Calculated properties

K₂NaSbCl₆ (space group P2₁/c) by r²SCAN+rVV10 -> cell volume V 550.8 Å³, number of formula units Z 2, volume per atom 27.54 Å³
Nd2Tb4O8(O2) (space group C2/m) by r2SCAN meta-GGA -> unit cell volume (32 atoms) 450.9 Å³
Mn₂PtGa (space group I4/mmm) by r2SCAN meta-GGA -> unit cell volume (8 atoms) 116.6 Å³
MgPd2Sn2 (space group Pmmn) by r2SCAN meta-GGA -> unit cell volume 196.8 Å³, number of atoms in the cell 10